r2SCAN+rVV10 run on triclinic Na₂PdIBr₆ (P1) finished: hole mass (at 20° from the normal to the ab plane) = 1.9 m_e, hole mass (at 20° from a) = 2.2 m_e, hole mass (at 25° from b) = 2.7 m_e
r2SCAN0 run on orthorhombic LiInS₂ (lithium thioindate) (Pna2₁) finished: calculated band gap = 4.36 eV; vs measured: band gap 3.57 eV (orthorhombic, direct)
PET-OMat-S (machine-learned potential) run on tetragonal Ag₉In₂Ga (P4/mmm), Heᵢ⁰, 24 atoms per supercell, pure elements as reference finished: formation energy = 1.77 eV
r2SCAN shifted to the HSE06 gap run on triclinic CuU₂Si₂O₁₀(OH)₂·6H₂O (P1̄) finished: refractive index at 589 nm (at 3° from b) = 1.65, refractive index at 589 nm (nearly perpendicular to the bc plane) = 1.66, refractive index at 589 nm (at 23° from c) = 1.72
r2SCAN meta-GGA run on orthorhombic Rb₂ZrF₆ (rubidium hexafluorozirconate) (Cmcm) finished: distance to the next valence band = 0.00 eV
r2SCAN with HSE06 band edges run on tetragonal MgBeSi₂P₄ (I4̄), V_P, optimal growth conditions for forming the defect (remark: further charges may be stable) finished: formation energy with Fermi level at valence band top (charge +1) = 1.16 eV, formation energy with Fermi level at valence band top (charge 0) = 2.10 eV, formation energy with Fermi level at valence band top (charge -1) = 3.55 eV
r2SCAN meta-GGA run on trigonal La₆Al₂GeS₁₄ (P3) finished: elastic constant (C15) = 2.1 GPa
r2SCAN meta-GGA run on monoclinic TlZn(SO₄)Cl (P2₁/c) finished: mean on site force constant (Tl) = 24 N/m, mean on site force constant (Zn) = 169 N/m, mean on site force constant (S) = 1205 N/m, mean on site force constant (Cl) = 70 N/m, mean on site force constant (O) = 360 N/m
MS2 run on Al2RuPd (Fm-3m), on the lattice of Hf2RuPd (remark: doubtful) finished: mean Fermi velocity = 3.963 10⁵ m/s
r2SCAN meta-GGA run on tetragonal ScNi₄As₂ (P4₂/mnm) finished: elastic constant (C11) = 225 GPa, elastic constant (C12) = 131 GPa, elastic constant (C13) = 137 GPa, elastic constant (C33) = 273 GPa, elastic constant (C44) = 75.4 GPa, elastic constant (C66) = 74.1 GPa
r2SCAN meta-GGA run on triclinic LiSiAsO₅ (P1̄) finished: volume = 9.9 Å³/atom
DFT-LDA run on orthorhombic WRu₂Ag (Cmcm) (remark: doubtful: it includes the strain energy of another functional's geometry) finished: formation energy = 0.35 eV/atom
r2SCAN meta-GGA run on ZnGe(PO4)2 (C2/m), at 300 K finished: frequency below which heat is carried (90%) = 328 cm-1
r2SCAN meta-GGA run on monoclinic PbSi₃C₃Sn (Pm), -2% isotropic strain within the (001) plane finished: density of states within about 0.2 eV of the Fermi level = 0.298 states/eV per atom, energy relative to the unstrained cell = 10.54 meV/atom, mean in-plane stress, positive in tension = -5.349 GPa
HSE06 hybrid DFT run on Sc2S (P-3m1), +3.6% uniaxial strain along [1-100] (remark: without LO-TO splitting) finished: highest zone-center phonon frequency = 334 cm-1
r2SCAN meta-GGA run on cubic Sr₄Cu (Pm3̄m) finished: electrons per atom (filled shells, Cu 3d) = 9.9, band centre from the Fermi level (filled shells, Cu 3d) = -3.10 eV
r2SCANh run on cubic Ba₃Ta₄O₁₂ (Im3̄m) finished: formation energy = -3.20 eV/atom
r2SCAN+SOC run on scheelite-type CaZnF₄, free carriers (electrons) finished: highest power factor over relaxation time (300 K) = 3.2 ×10¹⁰ W/(m K² s), highest power factor over relaxation time (600 K) = 8.8 ×10¹⁰ W/(m K² s), highest power factor over relaxation time (900 K) = 16 ×10¹⁰ W/(m K² s)
DFT (PBEsol) run on rhombohedral CrTi₅HfN₇ (R3m) finished: net magnetic moment = 0.15 μB/atom
r2SCAN meta-GGA run on orthorhombic ZrTa₂C (Cmmm), (001) biaxial strain, ε_∥ = +2%, ε_⊥ = 0 finished: lowest optical phonon at the zone centre (negative if imaginary) = 110.4 cm⁻¹
r2SCAN meta-GGA run on tetragonal LaAg₂In₂ (I4/mmm) finished: field gradient Vzz (La) = 6.45 ×10²¹ V/m², field gradient's asymmetry (La) = 0.00, quadrupole coupling size (La) = 32.1 MHz, highest NQR line (La) = 6.88 MHz, field gradient Vzz (Ag) = -2.92 ×10²¹ V/m², field gradient's asymmetry (Ag) = 0.00
r2SCAN with HSE06 band edges run on Si2ON2 (Cmc21), interstitial Mo (remark: further charges may be stable) finished: transition level above valence band (+3/+2) = 1.18 eV, transition level below conduction band (+3/+2) = 5.43 eV, transition level above valence band (+2/0) = 3.05 eV, transition level below conduction band (+2/0) = 3.56 eV, transition level above valence band (0/-1) = 4.24 eV, transition level below conduction band (0/-1) = 2.37 eV
r2SCAN meta-GGA run on tetragonal Pt₅InSi (P4/mmm) (remark: metallic, and in good metals electrons carry most of the heat) finished: electronic thermal conductivity by Wiedemann Franz at 300 K = 47 W/(m K), bulk over shear modulus = 2.96, longitudinal sound speed = 4.39 km/s, transverse sound speed = 2.12 km/s, mean sound speed = 2.38 km/s, Debye temperature = 282 K, minimum lattice thermal conductivity = 0.76 W/(m K)
r2SCAN meta-GGA run on (112̄0) trigonal NaLiTa₂S₄ surface (P3̄m1), slab thickness = 8.3 Å finished: surface electron affinity = 3.48 eV
r2SCAN+rVV10 run on tetragonal Y₄ScTe₅ (I4/mmm) finished: colour CIELAB (L*) = 51, colour CIELAB (a*) = 18, colour CIELAB (b*) = -4, colour CIELAB (C*) = 18
optB88-vdW run on tetragonal Ir₂NiSn (P4/mmm) finished: lowest optical phonon at the zone centre (negative if imaginary) = 77.58 cm⁻¹
r2SCAN+rVV10 shifted to the HSE06 gap run on triclinic C₅H₁₆ClN₂O₄PPd (P1̄) finished: refractive index at 589 nm (nearly perpendicular to the bc plane) = 1.62, refractive index at 589 nm (at 41° from b) = 1.67, refractive index at 589 nm (at 49° from c) = 1.72
DFT (PBEsol) run on monoclinic La₄BiAs₂Te (P2/m) finished: density of states within about 0.2 eV of the Fermi level = 0.337 states/eV per atom, shear modulus (Hill average) = 35.64 GPa, Young's modulus (Hill average) = 90.26 GPa, Poisson's ratio (Hill average) = 0.266, longitudinal speed of sound in a polycrystal = 4.010 km/s, transverse speed of sound in a polycrystal = 2.263 km/s
r2SCAN+rVV10 run on monoclinic MoSe₄ (P2₁) finished: formation energy = -0.43 eV/atom
r2SCAN+rVV10 run on monoclinic TaOI₂Cl (C2/m) finished: volume = 28.3 Å³/atom
HSE06 hybrid DFT run on trigonal NiRuTeO₆ (P3̄1c) finished: sizes of the largest moments within atomic spheres (Ni) = 1.75 μB, sizes of the largest moments within atomic spheres (Ru) = 1.17 μB
MACE-MPA-0 (machine-learned potential) run on Zn7S2Se2Te3 (C2/m), on the lattice of Sn7S2Se2Te3 (remark: without LO-TO splitting) finished: highest zone-center phonon frequency = 334 cm-1